According to r2SCAN+rVV10 with HSE06 band edges, the point defect V_H in monoclinic C16H12K2O6 in P21/c (4e site (0.19, 0.71, 0.24), in equilibrium with the decomposition products of the host) has a defect formation energy with EF halfway between the VBM and CBM of 2.27 eV. According to r2SCAN, a (1 1 0) slab of gamma-SnCu3 (terminated by SnCu3 over SnCu3) has an E_vac − EF of 4.5 eV. According to r2SCAN, monoclinic GaAuY2 in P21/m has a 4p-projected electron count per Ga site in the occupied bands of 2.7 and an EF-referenced center of mass of the occupied Ga 4p partial DOS of -1.69 eV. According to r2SCAN, monoclinic GaLaGe in Cc has a L* of 73, a CIELAB a* of 3, a b* of -1 and a chroma (C*ab) of 3.